formula, symmetry, theory, result
Pt2PN3, No. 4, DFT (PBEsol), conventional cell volume 129.6 Å³; number of formula units Z 2
Zr4CN3, No. 12, PET-OMAD-S (machine-learned potential), conventional cell volume 192.4 Å³; number of formula units Z 2; volume per atom 12.02 Å³